Crystal; Space group; Method; Number of electrons per f.u. not assigned to any atom
La3Mg2Rh3; #193; r2SCAN meta-GGA; 0.05
Zr5Nb2; #139; r2SCAN meta-GGA; 0.03
Ca2BN; #12; r²SCAN+rVV10; 0.33
Ba20As11; P-1; r²SCAN+rVV10; 0.33
Y4N3; #166; r²SCAN+rVV10; 0.65
Hf2Au3; P4/nmm; r2SCAN meta-GGA; 0.04
Y5As3; #193; r2SCAN meta-GGA; 0.41